Calculated properties

monoclinic Ba2Cu2P2Te2O13 in C2/c, neutral V_{Ba}, Ba-rich growth conditions
functional: r2SCAN meta-GGA
formation enthalpy: 10.01 eV

In3Ga2Te5 in C2/m, neutral Te-on-Ga antisite, 30-atom cell, from the pure elements
functional: HSE06 hybrid DFT
remark: doubtful: it includes the strain energy of another functional's geometry
formation enthalpy: 0.99 eV

rhombohedral Al4PAsSb2 in R3m, neutral V_{Al} (next to 1 P and 3 Sb), 32 atoms per supercell, pure elements as reference
functional: r2SCAN+rVV10
remark: doubtful
formation enthalpy: 2.57 eV

tetragonal LuFe4Al8 in I4/mmm, neutral V_{Fe}, 26 atoms per supercell, pure elements as reference
functional: r2SCAN meta-GGA
formation enthalpy: 1.98 eV